{"compound": "Ru5Pt3Ni2", "space_group": "P2/m", "method": "MACE-MPA-0 (machine-learned potential)", "volume of the conventional unit cell (Z = 1) [Å³]": 139.1}
{"compound": "Pt3Ge", "space_group": "P63/mmc", "method": "PBEsol", "conventional cell volume [Å³]": 120.1, "number of atoms in the cell": 8}
{"compound": "yttrium scandium nitride Y2Sc3N5", "space_group": "I4/mmm", "method": "PBEsol", "unit cell volume [Å³]": 250.6, "number of formula units Z": 2}
{"compound": "intermetallic Ta3NbGa4", "space_group": "Cm", "method": "PET-MAD-S 1.6 (machine-learned potential)", "unit cell volume [Å³]": 261.7, "number of formula units Z": 2, "volume per atom [Å³]": 16.36}
{"compound": "cadmium iridium germanide CdIr2Ge2", "space_group": "I4/mmm", "method": "MACE-MPA-0 (machine-learned potential)", "unit-cell volume [Å³]": 177.9, "number of formula units Z": 2}
{"compound": "rhenium gallium silicide ReGaSi", "space_group": "Cmcm", "method": "r²SCAN+rVV10", "volume of the unit cell (Z = 4) [Å³]": 161.6, "volume per atom [Å³]": 13.47}
{"compound": "GdCu5", "space_group": "F-43m", "method": "r2SCAN", "cell volume (24 atoms) [Å³]": 343.2}
{"compound": "Ca4LaAg3", "space_group": "I4/mcm", "method": "r2SCAN", "unit cell volume (Z = 4) [Å³]": 955.5, "volume per atom [Å³]": 29.86}
{"compound": "GeSc2Se2Te2", "space_group": "Imm2", "method": "PET-OMat-S (machine-learned potential)", "unit cell volume (Z = 2) [Å³]": 376.2}
{"compound": "ErY7Ta24N48", "space_group": "Cm", "method": "r²SCANh", "cell volume [Å³]": 1805, "number of formula units Z": 2, "volume per atom [Å³]": 11.28}
{"compound": "K2TaSbO6", "space_group": "P4/mmm", "method": "HSE06", "cell volume [Å³]": 125.2, "number of atoms in the cell": 10, "volume per atom [Å³]": 12.52}
{"compound": "In4GaP4Bi", "space_group": "R3m", "method": "r2SCAN", "volume of the unit cell (hexagonal axes) [Å³]": 805.1, "number of atoms in the cell": 30}